* C₁₂H₁₁IO in P1̄, #2: r²SCAN+rVV10 cell volume per atom 10.1 Å3/atom
* IrSnSe₄ in C2/m, #12: HSE06+D3(BJ) cell volume per atom 21.7 Å3/atom
* CuSb in Fm-3m: LAK cell volume per atom 20.9 Å3/atom
* Cu2AlInW4O16 in C2: PET-MAD-S 1.6 (machine-learned potential) cell volume per atom 11.1 Å3/atom
* Gd₃ONSe₂ in C2/m, #12: r2SCAN meta-GGA cell volume per atom 21.4 Å3/atom
* BaNdMn₂O₆ in P4/mmm, #123: r²SCAN+U cell volume per atom 11.8 Å3/atom
* LiCa₃RuO₆ in R3̄c, #167: r2SCAN meta-GGA cell volume per atom 11.9 Å3/atom
* HgOS in I4̄, #82: r²SCAN+rVV10 cell volume per atom 19.3 Å3/atom
* Na₈EuSn₆ in P2₁/m, #11: r2SCAN meta-GGA cell volume per atom 31.4 Å3/atom
* Ru₆Al₅As in Immm, #71: r2SCAN meta-GGA cell volume per atom 13.3 Å3/atom
* CuIn₂SnBi in P3m1, #156: r2SCAN meta-GGA cell volume per atom 25.7 Å3/atom
* Nb₂Ru₄TiAl in P4/mmm, #123, 1/1 SL: DFT (PBEsol) cell volume per atom 14.6 Å3/atom